Calculated properties

Calculations on the Ba3Ca3N2Sb2(11-20) surface [No. 194] with r2SCAN+rVV10 yield a surface energy of 0.77 J/m2.
Calculations on the F2O2Sr2(001) surface [No. 12] (F termination above Sr) with r2SCAN yield a surface energy of 0.46 J/m2.
With r2SCAN, we obtain for the La4O24Pb4Ti7(001) surface [No. 64] (remark: perhaps lowered by a distortion) a surface energy of 1.84 J/m2.
With r2SCAN, we obtain for the CSnZr3(110) surface [No. 221] a surface energy of 1.62 J/m2.